[DFT (r2SCAN)] La2Sc in P-62m: DOS(EF) = 1.47 per eV per atom
[DFT (r2SCAN)] Cs2Ag4CdFe6F26 in No. 166: noncollinear stabilization energy relative to the most stable collinear configuration = 10.6 meV per magnetic atom, non-collinear energy gain ΔE at fixed cell and atomic positions = 11.6 meV per magnetic atom, E(lowest coplanar or collinear) − E(noncoplanar) = 0.0 meV per magnetic atom, E(trial's own order) − E(lowest order found, collinear or not) = 11.0 meV per magnetic atom, angle between moments on the nearest non-collinearly aligned neighbours = 120 °, m_net per magnetic atom (spins free to rotate) = 0.00 μ_B
[DFT (r2SCAN)] FeRh2Ir9 in No. 123: ħω_p = 4.96 eV, √⟨v_F²⟩ = 3.87 ×10⁵ m/s, ρ·λ = 8.61 ×10⁻¹⁶ Ω m², minimum plasma frequency = 4.23 eV, maximum plasma energy ħω_p = 5.28 eV, figure of merit ρλ along the optimal transport axis = 7.79 ×10⁻¹⁶ Ω m²
[r²SCAN+rVV10 shifted to the HSE06 gap] C6H2N14O4 in No. 14: direct optical absorption onset E_onset at 1 μm⁻¹ = 3.50 eV, theoretical blueshift of the absorption onset from the bandgap = 0.13 eV, direct optical absorption onset E_onset at 10 μm⁻¹ = 3.57 eV, optical absorption coefficient for vertical transitions at a wavelength of 589 nm = 0.00 per μm, theoretical maximum power conversion efficiency of a 0.5 μm thick solar cell from direct absorption = 1.2 %
[DFT (r2SCAN)] SrCu2In5 in No. 12: density of states within about 0.2 eV of the Fermi energy = 0.293 states/eV per atom
[r²SCAN+U] CsCr2ThO8 in No. 2: avg. Bader charge (Cs) = 0.92 e, avg. Bader charge (Cr) = 2.17 e, avg. Bader charge (Th) = 2.86 e, avg. Bader charge (O) = -1.02 e
[hybrid DFT (HSE06)] Zn3TeS2 in No. 9, Al-for-Zn substitution, Wyckoff position 4a (0, 0.08, 0): (+/0) CTL above the VBM = 2.55 eV, (+/0) CTL below the CBM = 0.03 eV
[DFT (LDA)] FePt3Ni2 in No. 1, P1 configuration (remark: doubtful: it includes the strain energy of another functional's geometry): E_form = -0.1 eV/atom